Simulation summary

- Mg3PbSe4 (P-43m): DFT-PBEsol ΔE_f -0.9 eV/atom
- Tl3(TeO3)F (R3): DFT-r2SCAN ΔE_f -1.2 eV/atom
- AcPdBi2 (P4/nmm): DFT-r2SCAN ΔE_f -0.8 eV/atom
- CoFeO4H2 (Pm): r²SCAN+rVV10 ΔE_f -1.3 eV/atom